r²SCAN+rVV10 predicts that F10 Se2 Sr1 (C2/c) has a cell volume per atom of 13.0 Å3/atom.

r²SCAN predicts that SrLaZn2Si2 (Pmma) has a cell volume per atom of 23.1 Å3/atom.